First-principles data

According to r2SCAN meta-GGA, L21 NdAg2In has a reflectance (450 nm) of 47 %, a reflectance (550 nm) of 57 %, a reflectance (633 nm) of 55 % and a reflectance (650 nm) of 54 %.

According to r2SCAN+rVV10 and r2SCAN, CsDyCdTe3 (space group Cmcm) has a mean longitudinal polar phonon of 16 meV.

According to r2SCAN+rVV10, Tl2PuCl6 (space group C2/m) has a sizes of spin moments (with spin-orbit coupling, Pu) of 3.66 μB and a net spin moment (with spin-orbit coupling) of 3.85 μB per formula unit.

At the r2SCAN meta-GGA level, the (001) surface of YCoSn (space group Pnma) (ending in Y over Sn) shows a moment within spheres of topmost atoms (Co) of 1.63 μB.

At the r2SCAN+U level, TlUF5 (space group P21/c) shows an electrons per atom (filled shells, Tl 6s) of 1.9, a band centre from the valence band top (filled shells, Tl 6s) of -3.42 eV, an electrons per atom (filled shells, Tl 6p) of 0.4, a band centre from the valence band top (filled shells, Tl 6p) of -4.93 eV, an electrons per atom (filled shells, U 6d) of 1.1 and a band centre from the valence band top (filled shells, U 6d) of -5.79 eV.

At the r2SCAN meta-GGA level, a (010) slab of Ta2W4Mo (space group Cm) (film thickness 6.7 Å) shows a work function of 4.79 eV.

According to r2SCAN meta-GGA, MgNiPt4Ga2 (space group P4/mmm) has an elastic constant (C11) of 266 GPa, an elastic constant (C12) of 163 GPa, an elastic constant (C13) of 164 GPa, an elastic constant (C33) of 250 GPa, an elastic constant (C44) of 89.2 GPa and an elastic constant (C66) of 109 GPa.

According to r2SCAN+rVV10 with HSE06 band edges, a Mg atom occupying a Ga lattice site in GaTeCl (space group Pnnm) (remark: further charges may be stable) has a transition level above valence band (0/-1) of 0.94 eV and a transition level below conduction band (0/-1) of 2.09 eV.